Within DFT (r2SCAN), trigonal NiPt3Ag2 (No. 164) is found to have an energy above hull of 15 meV/atom, a cohesive energy of 4.66 eV/atom, a states at Fermi level of 0.56 per eV per atom, an unenhanced Sommerfeld coefficient of 7.98 mJ/(mol K²), a density of 15.65 g/cm³ and a formation energy with spin-orbit coupling of -0.069 eV/atom.
Within DFT (r2SCAN), trigonal Ru3Ti2Al (No. 164) is found to have a mean linear thermal expansion coefficient at 300 K of 6.662 10⁻⁶/K, a mean Grüneisen parameter at 300 K of 1.703, a heat capacity at constant pressure at 300 K of 138.00 J/(mol K) and an entropy at 298.15 K of 153.54 J/(mol K).
Within r2SCAN with the coupling to phonons, AlB2-type HfB2 (P6/mmm) is found to have a Sommerfeld coefficient γ in r2SCAN of 0.68 mJ/(mol K²). Measurements on HfB2 (P6/mmm) find a Sommerfeld coefficient of 0.999 mJ/(mol K²).
Within PBEsol+DMFT, rhombohedral Co4NiCu3 (No. 166) (+0.5% (10-10) biaxial strain) is found to have an electronic heat capacity coefficient γ of 133.44 mJ/(mol K²).
Within PBEsol+DMFT, ReRh2Al3 (P4/mmm) is found to have an electronic heat capacity coefficient γ of 9.162 mJ/(mol K²).
orthorhombic Pt5NiGe3 (No. 38) was studied in PBEsol+DMFT, where its electronic heat capacity coefficient γ equals 5.553 mJ/(mol K²).
Within r2SCAN+rVV10, monoclinic Y6Pt2Te3S (No. 12) is found to have an energy above hull of 40 meV/atom, a cohesive energy of 5.68 eV/atom, a states at Fermi level of 0.49 per eV per atom, an unenhanced Sommerfeld coefficient of 14.0 mJ/(mol K²), a density of 7.00 g/cm³ and a formation energy with spin-orbit coupling of -1.603 eV/atom.
Within r2SCAN+rVV10, monoclinic ordered Ba3Sb0.5P1.5 (No. 11) is found to have an isochoric heat capacity (50 K) of 65.5 J/(mol K), an isochoric heat capacity (100 K) of 99.5 J/(mol K), an isochoric heat capacity (200 K) of 117.0 J/(mol K), an isochoric heat capacity (298 K) of 121.0 J/(mol K), an isochoric heat capacity (600 K) of 124.0 J/(mol K) and an isochoric heat capacity (1000 K) of 124.5 J/(mol K).
Within DFT (r2SCAN), cubic Sr2Ca6Au (No. 225) is found to have an energy above hull of 23 meV/atom, a cohesive energy of 2.37 eV/atom, a states at Fermi level of 0.86 per eV per atom, an unenhanced Sommerfeld coefficient of 18.18 mJ/(mol K²), a density of 2.64 g/cm³ and a formation energy with spin-orbit coupling of -0.208 eV/atom.
Rb3ZnSn4 (Pmmn) was studied in DFT (r2SCAN), where its energy above hull equals 31 meV/atom, its cohesive energy equals 2.37 eV/atom, its states at Fermi level equals 0.36 per eV per atom, its unenhanced Sommerfeld coefficient equals 6.80 mJ/(mol K²), its density equals 4.26 g/cm³ and its formation energy with spin-orbit coupling equals -0.274 eV/atom.
cubic NbMoRuCo (No. 216) (-1.2% strain applied along the [111] axis) was studied in PBEsol+DMFT, where its electronic heat capacity coefficient γ equals 18.252 mJ/(mol K²).
Within PBEsol+DMFT, hexagonal NbIr2 (No. 191) is found to have an electronic heat capacity coefficient γ of 8.382 mJ/(mol K²).